DFT results

| formula | space group | case | functional | result |
|---|---|---|---|---|
| Sc<sub>4</sub>Ti<sub>2</sub>MgZnN<sub>2</sub> | No. 139 | - | PBEsol+DMFT | electronic heat capacity coefficient 13.95 mJ/(mol K²) |
| Pd2Tl | Pnma | - | r2SCAN | energy above hull (E<sub>hull</sub>) 21 meV atom⁻¹; E<sub>coh</sub> 3.67 eV per atom; density of states at the Fermi level 0.42 per eV per atom; band-structure Sommerfeld coefficient γ<sub>band</sub> 2.94 mJ/(mol K²); crystallographic density D<sub>x</sub> 13.3 g/cm3; ΔH<sub>f</sub> (incl. SOC) -0.247 eV per atom |
| MgHf<sub>2</sub>Cu<sub>2</sub> | No. 127 | - | r2SCAN | energy above hull (E<sub>hull</sub>) 37 meV atom⁻¹; E<sub>coh</sub> 4.55 eV per atom; density of states at the Fermi level 0.69 per eV per atom; band-structure Sommerfeld coefficient γ<sub>band</sub> 8.15 mJ/(mol K²); crystallographic density D<sub>x</sub> 9.63 g/cm3; ΔH<sub>f</sub> (incl. SOC) -0.111 eV per atom |
| Ca<sub>2</sub>WN<sub>3</sub> | No. 2 | - | r2SCAN | phonon contribution to the entropy (T = 50 K) 10.2 J/(mol K); phonon contribution to the entropy (T = 100 K) 37.2 J/(mol K); phonon contribution to the entropy (T = 200 K) 92.4 J/(mol K); phonon contribution to the entropy (T = 298 K) 135.6 J/(mol K); phonon contribution to the entropy (T = 600 K) 226.8 J/(mol K); phonon contribution to the entropy (T = 1000 K) 299.4 J/(mol K) |
| orthorhombic LaTiO<sub>3</sub> | - | - | PBEsol+DMFT | electronic heat capacity coefficient 13.060 mJ/(mol K²) |
| Ta<sub>4</sub>CrSi<sub>3</sub> | No. 140 | - | r2SCAN | energy above hull (E<sub>hull</sub>) 22 meV atom⁻¹; E<sub>coh</sub> 6.72 eV per atom; density of states at the Fermi level 0.45 per eV per atom; band-structure Sommerfeld coefficient γ<sub>band</sub> 8.40 mJ/(mol K²); crystallographic density D<sub>x</sub> 11.82 g/cm3; ΔH<sub>f</sub> (incl. SOC) -0.567 eV per atom |
| LaYMg2 | Fm-3m | - | r2SCAN | energy above hull (E<sub>hull</sub>) 3 meV atom⁻¹; E<sub>coh</sub> 2.98 eV per atom; density of states at the Fermi level 1.16 per eV per atom; band-structure Sommerfeld coefficient γ<sub>band</sub> 10.88 mJ/(mol K²); crystallographic density D<sub>x</sub> 3.88 g/cm3 |
| LiCu<sub>2</sub>Ge | No. 225 | - | PET-OMAD-S (machine-learned potential) | lowest optical phonon frequency at Γ (imaginary shown as negative) 115.8 1/cm; orientation-averaged linear thermal expansion coefficient α<sub>L</sub>(300 K) 24.08 10⁻⁶/K; Grüneisen parameter at 300 K 2.310; heat capacity at 300 K under constant pressure 95.08 J/(mol K); S(298.15 K) 131.88 J/(mol K) |
| Ca7B2 | P4/mmm | - | PET-OMat, harmonic, on a structure that the potential relaxed and DFT didn't | upper-to-lower edge frequency ratio of the lowest phonon band gap (machine-learning potential, 1 if no gap) 1.08; E<sub>ZP</sub> (ML potential) 43.7 meV atom⁻¹; vibrational entropy at 298 K from a machine-learning potential 311.4 J/(mol K) |
| CaLaAg<sub>4</sub> | No. 216 | - | r2SCAN | energy above hull (E<sub>hull</sub>) 76 meV atom⁻¹; E<sub>coh</sub> 3.13 eV per atom; density of states at the Fermi level 0.59 per eV per atom; band-structure Sommerfeld coefficient γ<sub>band</sub> 8.28 mJ/(mol K²); crystallographic density D<sub>x</sub> 7.43 g/cm3 |
| Ca<sub>2</sub>In<sub>5</sub>Bi | No. 55 | - | r2SCAN | energy above hull (E<sub>hull</sub>) 50 meV atom⁻¹; E<sub>coh</sub> 2.73 eV per atom; density of states at the Fermi level 0.43 per eV per atom; band-structure Sommerfeld coefficient γ<sub>band</sub> 8.16 mJ/(mol K²); crystallographic density D<sub>x</sub> 6.69 g/cm3; ΔH<sub>f</sub> (incl. SOC) -0.424 eV per atom |
| TiNbZn<sub>6</sub> | No. 123 | - | PBEsol+DMFT | electronic heat capacity coefficient 13.248 mJ/(mol K²) |
| WIr<sub>3</sub>Co<sub>2</sub> | - | (110)-oriented film, thickness t ≈ 8 Å (ordered-cell indices) | PBEsol+DMFT | electronic heat capacity coefficient 38.406 mJ/(mol K²) |
| AgGaGeO<sub>4</sub> | No. 82 | - | r2SCAN | heat capacity at 50 K and constant volume 35.7 J/(mol K); heat capacity at 100 K and constant volume 68.6 J/(mol K); heat capacity at 200 K and constant volume 109.2 J/(mol K); heat capacity at 298 K and constant volume 132.3 J/(mol K); heat capacity at 600 K and constant volume 160.3 J/(mol K); heat capacity at 1000 K and constant volume 168.7 J/(mol K) |
| Zr2MoB6 | P6/mmm | (10-10) surface, 4.6 Å film | PBEsol+DMFT | electronic heat capacity coefficient 12.159 mJ/(mol K²) |
| La<sub>2</sub>Al<sub>2</sub>Sn<sub>3</sub> | No. 12 | - | r²SCAN, quasi-harmonic to first order, at constant pressure, with the electrons' part, if any | r2SCAN-calculated heat capacity Cp at 300 K 172.2 J/(mol K) |
| Ti<sub>3</sub>TaZn | No. 12 | - | r2SCAN | energy above hull (E<sub>hull</sub>) 67 meV atom⁻¹; E<sub>coh</sub> 4.74 eV per atom; density of states at the Fermi level 0.87 per eV per atom; band-structure Sommerfeld coefficient γ<sub>band</sub> 10.25 mJ/(mol K²); crystallographic density D<sub>x</sub> 7.69 g/cm3; ΔH<sub>f</sub> (incl. SOC) -0.045 eV per atom |
| Sc3RhCo2 | P4/mmm | - | PBEsol+DMFT | electronic heat capacity coefficient 10.968 mJ/(mol K²) |
| Zr<sub>2</sub>Sn | No. 139 | - | PET-OMAD-S (machine-learned potential) | lowest optical phonon frequency at Γ (imaginary shown as negative) 156.2 1/cm; orientation-averaged linear thermal expansion coefficient α<sub>L</sub>(300 K) 8.282 10⁻⁶/K; linear thermal expansivity normal to the c-axis at 300 K 7.924 10⁻⁶/K; linear expansion coefficient α<sub>∥c</sub> at 300 K 8.997 10⁻⁶/K; Grüneisen parameter at 300 K 1.390; heat capacity at 300 K under constant pressure 72.45 J/(mol K) |
| MgZrFe<sub>4</sub> | No. 216 | - | PBEsol+DMFT | electronic heat capacity coefficient 102.00 mJ/(mol K²) |
| BaSrRhPb | No. 160 | - | PBEsol+DMFT | electronic heat capacity coefficient 14.492 mJ/(mol K²) |
| Ni3SbI3 | Pm | on the lattice of Zn3SbI3 | PBEsol+DMFT | electronic heat capacity coefficient 115.85 mJ/(mol K²) |
| La3InO6 | Cmc21 | - | r2SCAN | heat capacity at 50 K and constant volume 45 J/(mol K); heat capacity at 100 K and constant volume 106 J/(mol K); heat capacity at 200 K and constant volume 180 J/(mol K); heat capacity at 298 K and constant volume 211 J/(mol K); heat capacity at 600 K and constant volume 238 J/(mol K); heat capacity at 1000 K and constant volume 245 J/(mol K) |
| Ca<sub>5</sub>Mg<sub>2</sub>In | No. 55 | - | r2SCAN | energy above hull (E<sub>hull</sub>) 59 meV atom⁻¹; E<sub>coh</sub> 2.21 eV per atom; density of states at the Fermi level 0.76 per eV per atom; band-structure Sommerfeld coefficient γ<sub>band</sub> 14.32 mJ/(mol K²); crystallographic density D<sub>x</sub> 2.27 g/cm3 |